First-principles data

1. ordered Sn0.25Ge0.75S in No. 6: HSE06 + spin-orbit coupling undoped conductivity over relaxation time (900 K) 0.0013 ×10¹⁸ per Ω m s
2. GeIn7O8Rh in No. 216: r2SCAN + spin-orbit coupling (remark: The undoped crystal's own electrons and holes change the coefficient by 10 μV/K or more up to 10¹⁹ per cm³ at 900 K, and the second set's often at heavier doping and lower temperature too. Those values hang on the gap, and on giving electrons and holes the same relaxation time. r2SCAN usually makes a gap too narrow. HSE06 gives these bands a gap of 1.66 eV; The holes are so heavy that they may hop rather than move in bands, which the calculation assumes) undoped conductivity over relaxation time (900 K) 0.029 ×10¹⁸ per Ω m s
3. RuAl2 in Fddd: HSE06 + spin-orbit coupling undoped conductivity over relaxation time (c, 300 K) 1.9e-05 ×10¹⁸ per Ω m s, undoped conductivity over relaxation time (c, 600 K) 0.015 ×10¹⁸ per Ω m s, undoped conductivity over relaxation time (c, 900 K) 0.19 ×10¹⁸ per Ω m s
4. germanium(II) oxide in No. 31: HSE06 + spin-orbit coupling undoped conductivity over relaxation time (a, 900 K) 0.00044 ×10¹⁸ per Ω m s, undoped conductivity over relaxation time (b, 900 K) 0.00041 ×10¹⁸ per Ω m s, undoped conductivity over relaxation time (c, 900 K) 0.00061 ×10¹⁸ per Ω m s